Simulation summary

NaNbTe2 (P-6m2)
functional: HSE06
unit-cell volume: 100.8 Å³
number of formula units Z: 1

baddeleyite-type HfO2
functional: B3LYP
cell volume: 142.3 Å³
number of formula units Z: 4
volume per atom: 11.86 Å³

Hf2Ta5Fe6 (R-3m)
functional: r²SCAN
cell volume V (hexagonal axes): 594.0 Å³
number of atoms in the cell: 39

ScAgSe2 (P3m1)
functional: HSE06
unit-cell volume: 95.91 Å³
number of formula units Z: 1

Ba2Nb15O32 (R-3)
functional: r²SCAN
volume of the unit cell (hexagonal axes): 1877 Å³
number of atoms in the cell: 147

TaMoMn4 (F-43m)
functional: r²SCAN
unit cell volume: 337.7 Å³
number of formula units Z: 4

beta1-Cu3Al (Fm-3m)
functional: SCAN+rVV10
volume of the unit cell: 188.2 Å³
number of atoms in the cell: 16

Mg2CdZn2Te5 (Imm2)
functional: MACE-MPA-0 (machine-learned potential)
cell volume V: 660.2 Å³
number of atoms in the cell: 20
volume per atom: 33.01 Å³

RbMo3O9 (P6/mmm)
functional: r2SCAN+rVV10
unit cell volume: 178.0 Å³
number of atoms in the cell: 13

KInCl3F (P-6c2)
functional: r²SCAN
conventional cell volume: 368.0 Å³
number of atoms in the cell: 12

Lu2N (R-3m)
functional: r2SCAN+SOC
volume of the unit cell (hexagonal axes, Z = 3): 165.7 Å³

HgIn5 (P-6m2)
functional: GGA-PBEsol
volume of the conventional unit cell: 151.4 Å³
number of formula units Z: 1
volume per atom: 25.24 Å³

ZrTiS4 (C2/m)
functional: HSE06+D3(BJ)
unit-cell volume (12 atoms): 235.9 Å³

Sr2NiGa (R3m)
functional: r2SCAN+rVV10
cell volume (hexagonal axes, Z = 3): 376.3 Å³
volume per atom: 31.36 Å³

Al4As3Sb (R3m)
functional: GFN1-xTB (tight binding)
unit cell volume (hexagonal axes): 541.8 Å³
number of atoms in the cell: 24

pyrite-type PtSb2 (Pa-3)
functional: HSEsol
unit cell volume: 263.9 Å³
number of atoms in the cell: 12
volume per atom: 21.99 Å³

Y2CF (R-3m)
functional: PET-MAD-S 1.6 (machine-learned potential)
volume of the conventional unit cell (hexagonal axes): 198.2 Å³
number of atoms in the cell: 12

HfTiMoPd (F-43m)
functional: AM05
unit cell volume (Z = 4): 258.7 Å³

TaCdSe2 (P-6m2)
functional: r²SCAN
conventional cell volume: 93.56 Å³
number of formula units Z: 1
volume per atom: 23.39 Å³

HfNiSi2 (Pmn21)
functional: PET-OMat-S (machine-learned potential)
unit cell volume (8 atoms): 113.7 Å³

Ta2Ru5Rh (Amm2)
functional: SOGGA
unit cell volume: 227.3 Å³
number of formula units Z: 2

NaTlRhMo2O3(PO4)3 (Pmn21)
functional: r2SCAN+U
unit cell volume (Z = 2): 605.8 Å³
volume per atom: 13.17 Å³

SrPtGe (P213)
functional: r²SCAN
volume of the conventional unit cell: 290.9 Å³
number of formula units Z: 4
volume per atom: 24.24 Å³

ZnB4N4 (P-3m1)
functional: r²SCAN
volume of the conventional unit cell: 94.86 Å³
number of atoms in the cell: 9
volume per atom: 10.54 Å³

Pt2Te2Se3S5 (P1)
functional: rVV10
cell volume: 285.4 Å³
number of formula units Z: 1

MgZr2B4C (R-3m)
functional: r²SCAN
unit cell volume (hexagonal axes, 24 atoms): 260.6 Å³
volume per atom: 10.86 Å³

Mg2Be2TiN4 (R-3m)
functional: r²SCAN
unit cell volume (hexagonal axes): 231.4 Å³
number of formula units Z: 3

SiTa (I-4m2)
functional: r²SCAN
unit cell volume: 66.82 Å³
number of formula units Z: 2

Y2ScGaN4 (C2/m)
functional: MACE-MPA-0+D3(BJ) (machine-learned potential)
volume of the unit cell: 198.6 Å³
number of formula units Z: 2

Ag7Co3 (C2/m)
functional: PET-OMat-S (machine-learned potential)
volume of the conventional unit cell (Z = 2): 316.5 Å³

KCoO2 (Cmme)
functional: LDA
volume of the unit cell (Z = 4): 210.2 Å³

BaSr3Mn4O12 (Im-3m)
functional: r2SCAN+U
conventional cell volume: 448.0 Å³
number of formula units Z: 2